Crystal & Space group & Case & Functional & Result \\
\hline
ZnP2 (zinc diphosphide) & Pna21 & (1 1 0) surface, terminated by Zn over ZnP2, from the bulk band edges & r2SCAN meta-GGA & conduction band minimum below the vacuum level 3.51 eV \\
orthorhombic dicalcium stannide (100) deposited on hexagonal zinc oxide (10-10) & - & - & r2SCAN+rVV10 & work of separation 1.72 J/m²; d_min (film–substrate) 2.23 Å; dipole-induced potential shift at the interface -1.51 eV \\